| compound | symmetry | system | functional | result |
|---|---|---|---|---|
| InAlAs2 | R3m | electrons | HSE06 + SOC | Seebeck coefficient (1e+18 cm⁻³ doping, 900 K) -382 uV/K; Seebeck coefficient (1e+19 cm⁻³ doping, 900 K) -220 uV/K; Seebeck coefficient (1e+20 cm⁻³ doping, 900 K) -155 uV/K |
| Ca3 Ga4 Ge4 | C2/m, No. 12 | - | DFT-r2SCAN | Ge–Ge nearest-neighbor distance 2.49 Å; minimum Ga–Ge interatomic distance 2.50 Å; minimum Ca–Ge interatomic distance 3.03 Å; minimum Ca–Ga interatomic distance 3.04 Å |